Simulation summary

compound; space group; functional; remark; result
tetragonal GdRh2Si2; I4/mmm, #139; r²SCAN; -; magnetic moment 0.00 μB/formula unit
orthorhombic AgO3Ti; Pbcm, #57; r²SCAN; the magnetic order is undecided; total magnetic moment 0.00 μB per formula unit
Sr2PCl; I41/amd; r²SCAN; -; net moment 0.00 μB per formula unit
tetragonal Ag4S3Tl; P4/mmm, #123; r²SCAN; -; net moment 0.00 μB per formula unit
rhombohedral Al6MgNb2NiO32V6; R3, #146; r2SCAN+rVV10; -; net moment per formula unit 0.00 μB
orthorhombic GdGe2Pd; Cmcm, #63; r²SCAN; -; magnetic moment 0.00 μB per formula unit
anatase TiO2; I41/amd; r2SCAN+rVV10; -; total magnetic moment per formula unit 0.00 μB
tetragonal Nb2PbTi; P42/mmc, #131; PBEsol; -; magnetic moment 0.00 μB per formula unit